Simulation summary

Compound & Space group & Theory & Direction-averaged linear CTE at 300 K from PBEsol [ppm/°C] & PBEsol mean coefficient of linear thermal expansion (CLTE) between 300 and 1000 K [ppm/°C] & Thermodynamic Gruneisen parameter γ_th from PBEsol at T = 300 K & Isochoric thermal pressure coefficient at 300 K calculated with the PBEsol functional [MPa/K] \\
\hline
Sc₇Si₂Te₂ & Imm2, #44 & PBEsol, quasi-harmonic to first order & 11.6 & 12.3 & 1.50 & 2.77 \\